DFT results

orthorhombic RuCo4AlSi4 (Amm2) / r2SCAN (remark: another spin order may be lower) / total spin moment: 3.14 μB/formula unit
trigonal NaAl2TaN4 (P-3m1) / r2SCAN+rVV10 / total spin moment: 0.00 μB/formula unit
trigonal MoAs2Te2 (P3m1) / r2SCAN+rVV10 / total spin moment: 0.00 μB/formula unit
hexagonal Mn2IrCoGe2 (P-6m2) / optB88-vdW (remark: another spin order may be lower) / total spin moment: 5.94 μB/formula unit
hexagonal ScBe3P3 (P63/mmc) / r2SCAN+rVV10 / total spin moment: 0.00 μB/formula unit
hexagonal perovskite RbNiCl3 / PBEsol (remark: other calculations of this phase find no net moment) / total spin moment: 2.0 μB/formula unit
trigonal CHAsO (P3m1) / optB86b-vdW / total spin moment: 0.00 μB/formula unit
monoclinic Sr2CaBr6 (P21/c) / r2SCAN+rVV10 / total spin moment: 0.00 μB/formula unit